crystal & symmetry & functional & unit cell volume (18 atoms) [Å³] \\
\hline
SrIrAlO$_6$ & P-31c, #163 & SevenNet-0 (machine-learned potential) & 243.4 \\